Calculated properties

| Compound | Case | Theory | Incompressibility [GPa] | lab value |
|---|---|---|---|---|
| tetragonal perovskite PbTiO$_{3}$ | at a pressure of 20 GPa | PBEsol | 260 | PbTiO3 (tetragonal perovskite, P4mm) at ambient pressure: bulk modulus 85.7 GPa (X-ray diffraction) |